r²SCAN run on Cu3Al2 [P-3m1] finished: unit cell volume = 69.75 Å³, number of formula units Z = 1, volume per atom = 13.95 Å³
r²SCAN+rVV10 run on BaSn2Te4 [I422] finished: unit cell volume = 527.8 Å³, number of atoms in the cell = 14
r²SCAN run on TiGeSi [C2/c] finished: volume of the conventional unit cell = 178.8 Å³, number of atoms in the cell = 12, volume per atom = 14.90 Å³
SOGGA run on Na4Ni3Pd3 [Cm] finished: unit-cell volume (Z = 2) = 366.8 Å³, volume per atom = 18.34 Å³
GGA-PBEsol run on Hf2NbN3 [P-3m1] finished: conventional cell volume (Z = 1) = 66.28 Å³
r²SCAN+rVV10 run on CsSrSbSe4 [P21] finished: cell volume V = 488.0 Å³, number of formula units Z = 2, volume per atom = 34.86 Å³
r²SCAN run on TlLaThN2 [I4mm] finished: cell volume V = 234.4 Å³, number of atoms in the cell = 10
r²SCAN run on CrS2 [Fd-3m] finished: conventional cell volume = 876.0 Å³, number of formula units Z = 16
r²SCAN run on GaAlS3 [Cc] finished: volume of the conventional unit cell = 438.2 Å³, number of formula units Z = 4, volume per atom = 21.91 Å³
SevenNet-0 (machine-learned potential) run on MnAs2 [Pnnm] finished: volume of the conventional unit cell (6 atoms) = 95.03 Å³, volume per atom = 15.84 Å³
r²SCAN+rVV10 run on Zn5Se4S [R3m] finished: cell volume V (hexagonal axes) = 653.7 Å³, number of formula units Z = 3
r²SCAN+rVV10 run on Cd3I5 [P-3m1] finished: unit cell volume (16 atoms) = 578.4 Å³
r²SCAN run on Pb3ZnNb2O9 [Cm] finished: volume of the unit cell = 409.5 Å³, number of formula units Z = 2, volume per atom = 13.65 Å³
PET-OMat-S (machine-learned potential) run on Cs2SnI4Cl2 [I4/mmm] finished: cell volume V (18 atoms) = 808.6 Å³
r²SCAN+rVV10 run on Y3CTe2 [Immm] finished: volume of the conventional unit cell = 295.6 Å³, number of atoms in the cell = 12
r²SCANh run on hexagonal perovskite Ba5Ta4O15 finished: cell volume = 343.2 Å³, number of formula units Z = 1
GGA-PBEsol run on InSb [Pa-3] finished: conventional cell volume = 499.7 Å³, number of formula units Z = 8
r²SCAN run on CeHfNi8B2 [P6/mmm] finished: cell volume V (12 atoms) = 142.0 Å³
LDA run on In2CO [R-3m] finished: unit-cell volume (hexagonal axes, 24 atoms) = 347.2 Å³
r²SCAN run on CaV2O6 [C2/m] finished: volume of the unit cell (Z = 2) = 255.1 Å³
optB86b-vdW run on WOS [Cmmm] finished: cell volume (Z = 4) = 172.4 Å³
r²SCAN run on CaSn3O7 [P-1] finished: cell volume V = 279.4 Å³, number of formula units Z = 2
r²SCAN+U run on KMo2F6 [I4/mmm] finished: unit cell volume = 314.5 Å³, number of formula units Z = 2
r²SCAN run on AlHS2 [Pmn21] finished: cell volume V (Z = 2) = 155.8 Å³, volume per atom = 19.47 Å³